Simulation summary

1. monoclinic GeSiN2O (Cc, no. 9): DFT (PBEsol) conventional cell volume 260.2 Å³, number of formula units Z 4
2. monoclinic Al3Ag2Co2 (Cm, no. 8): PET-OMat-S (machine-learned potential) cell volume 205.9 Å³, number of formula units Z 2